Simulation summary

amorphous Si25Se54S21 by r2SCAN with HSE06's shift (remark: a learned potential made the glass) → n (λ = 1550 nm) 2.103
glassy Ge3Si3Se4 by r2SCAN with HSE06's shift (remark: a learned potential made the glass) → n (λ = 1550 nm) 3.120
glassy GeSbTe (atomic ratio Ge:Sb:Te = 39:27:34) by r2SCAN with HSE06's shift (remark: a learned potential made the glass) → n (λ = 1550 nm) 5.243
glassy GaGeTeSe (atomic ratio Ga:Ge:Te:Se = 11:19:58:12) by r2SCAN with HSE06's shift (remark: a learned potential made the glass) → n (λ = 1550 nm) 3.995
glassy SiSeS (atomic ratio Si:Se:S = 5:62:33) by r2SCAN with HSE06's shift (remark: a learned potential made the glass) → n (λ = 1550 nm) 2.328
amorphous Sb34Ge18Se25Te23 by r2SCAN with HSE06's shift (remark: a learned potential made the glass) → n (λ = 1550 nm) 4.559
glassy GeS (atomic ratio Ge:S = 28:72) by r2SCAN with HSE06's shift (remark: a learned potential made the glass) → n (λ = 1550 nm) 2.013